Simulation summary

r²SCAN+rVV10 with HSE06 band edges predicts that a Te_Sb center in As3 Sb1 Se6 (P2_1/m) (in the growth limit that most favours this defect) has a formation energy at the VBM for charge state +1 of -0.10 eV, a formation energy at the VBM for charge state 0 of 0.57 eV and a formation energy at the VBM for charge state -1 of 0.74 eV.